DFT-r2SCAN run on FeRh₂Zn (Fm3̄m) finished: largest atom-resolved magnetic moment = 3.38 μB, Js = 0.97 T, magnitude of the spin polarisation P at the Fermi energy = 18 %, E(lowest non-FM order) − E(FM) = 203 meV per magnetic atom